Calculated properties

PET-MAD-S 1.6 (machine-learned potential) gives CuNb (Cmcm, No. 63) a volume of the conventional unit cell (8 atoms) of 118.6 Å³. r²SCAN+D3(BJ)-ATM gives Y₂ZnSi₂ (Immm, No. 71) a volume of the conventional unit cell of 199.9 Å³ and a number of formula units Z of 2. rev-vdW-DF2 gives Zr₂PdS₆ (P-1, No. 2) a unit cell volume (9 atoms) of 180.9 Å³. TPSS gives RuNiAl₂ (Cmmm, No. 65) a volume of the conventional unit cell (Z = 4) of 202.2 Å³. DFT-r2SCAN gives OsRh₃B₈ (Amm2, No. 38) a unit cell volume of 220.5 Å³ and a number of atoms in the cell of 24. DFT-r2SCAN gives Nb₄CoP (P4/mcc, No. 124) a unit cell volume of 187.3 Å³, a number of atoms in the cell of 12 and a volume per atom of 15.61 Å³. DFT-PBEsol gives Mg₂TiGeO₆ (R3, No. 146) a unit cell volume (hexagonal axes, Z = 3) of 300.0 Å³. PET-MAD-S 1.6 (machine-learned potential) predicts that TaMoGe₂Si₂ (Amm2, No. 38) has a unit cell volume (Z = 2) of 175.6 Å³ and a volume per atom of 14.64 Å³. DFT-r2SCAN predicts that LaRuSi₃ (I4mm, No. 107) has a volume of the unit cell of 181.2 Å³ and a number of formula units Z of 2. DFT-r2SCAN predicts that YCu₄Zn₂ (I4/mmm, No. 139) has a unit cell volume (Z = 2) of 202.1 Å³. DFT-r2SCAN gives BaPbZr₂O₆ (Amm2, No. 38) a conventional cell volume (20 atoms) of 295.5 Å³. DFT-PBEsol gives LaLu2NbO7 (Cmcm) a unit-cell volume (Z = 4) of 573.4 Å³. DFT-r2SCAN predicts that CsWBr₆ (cesium hexabromotungstate(V)) (R-3m, No. 166) has a volume of the unit cell (hexagonal axes, 24 atoms) of 838.3 Å³. DFT-r2SCAN predicts that Y₆C₂NSe₃ (C2/m, No. 12) has a conventional cell volume of 473.0 Å³ and a number of formula units Z of 2. DFT-PBEsol predicts that TaCu₃ (P6₃/mmc, No. 194) has a unit cell volume (Z = 2) of 104.0 Å³. PET-OMat-S (machine-learned potential) predicts that Mn₃Pt (Pm-3m, No. 221) (remark: not the ground state) has a unit-cell volume (Z = 1) of 52.33 Å³. DFT-HSE06 gives Lu₂CdS₄ (Fd-3m, No. 227) a unit-cell volume (56 atoms) of 1367 Å³ and a volume per atom of 24.41 Å³. DFT-r2SCAN predicts that Mg₃AsN (Pnma, No. 62) has a conventional cell volume (Z = 4) of 296.4 Å³ and a volume per atom of 14.82 Å³. PET-MAD-S 1.6+D3(BJ) (machine-learned potential) gives monoclinic gallium telluride (C2/m, No. 12) a conventional cell volume (24 atoms) of 727.7 Å³. RPBE gives CuAu-ordered GaAlN₂ (P-4m2, No. 115) a volume of the conventional unit cell (4 atoms) of 45.83 Å³. DFT-HSE06 gives ScGa2 (Cmcm) a unit cell volume (12 atoms) of 222.4 Å³. DFT-r2SCAN predicts that CeRhAl₄Si₂ (P4/mmm, No. 123) has a unit cell volume (8 atoms) of 142.6 Å³. r²SCAN+rVV10 predicts that SnBiAsTe (P3m1) has a unit-cell volume (Z = 1) of 126.2 Å³. vdW-DF3-opt2 gives rocksalt lithium chloride a cell volume V (8 atoms) of 130.8 Å³.